Calculated properties

When Ga2TlKTe3 (space group C2/m, monoclinic) (temperature: 300) is calculated with Boltzmann equation in PET-MAD, on a structure that the potential relaxed and DFT didn't, the average lattice thermal conductivity at 300 K from the Boltzmann transport equation with a machine-learned potential is 0.64 W/m·K, the highest principal lattice thermal conductivity at 300 K from the Peierls–Boltzmann equation with a machine-learned force field is 0.87 W/m·K, the lowest principal lattice thermal conductivity (LTC) at 300 K from a phonon BTE calculation with a machine learning potential (MLP) is 0.49 W/m·K, the max/min LTC anisotropy at 300 K (MLIP-BTE) is 1.79, the κL,avg (300 K, isotopically pure, BTE, MLIP) is 0.65 W/m·K and the mean relative phonon linewidth at 300 K (BTE, machine-learning potential) is 4.36 %.
We ran Boltzmann equation in PET-MAD, on a structure that the potential relaxed and DFT didn't on ScCuS2 (space group P3m1, trigonal) (temperature: 300) and found that its average lattice thermal conductivity at 300 K from the Boltzmann transport equation with a machine-learned potential is 4.45 W/m·K, its highest principal lattice thermal conductivity at 300 K from the Peierls–Boltzmann equation with a machine-learned force field is 4.81 W/m·K, its lowest principal lattice thermal conductivity (LTC) at 300 K from a phonon BTE calculation with a machine learning potential (MLP) is 3.72 W/m·K, its max/min LTC anisotropy at 300 K (MLIP-BTE) is 1.29, its κL,avg (300 K, isotopically pure, BTE, MLIP) is 4.47 W/m·K and its mean relative phonon linewidth at 300 K (BTE, machine-learning potential) is 2.96 %.
When SnCdBaP2 (space group R-3m, rhombohedral) (temperature: 300) is calculated with Boltzmann equation in PET-MAD, on a structure that the potential relaxed and DFT didn't, the average lattice thermal conductivity at 300 K from the Boltzmann transport equation with a machine-learned potential is 3.78 W/m·K, the κL,avg (300 K, isotopically pure, BTE, MLIP) is 3.95 W/m·K, the mean relative phonon linewidth at 300 K (BTE, machine-learning potential) is 1.28 %, the ratio of coherences' conductivity κC to total lattice thermal conductivity at 300 K (Boltzmann equation, machine-learned force field) is 3.50 %, the 4ph share of the total scattering rate of heat-carrying phonons at 300 K (phonon BTE with an ML potential) is 15.1 % and the phonon mean-free-path at a normalised accumulated thermal conductivity of 0.5 at 300 K (Peierls–Boltzmann equation, ML interatomic potential) is 24.8 nm.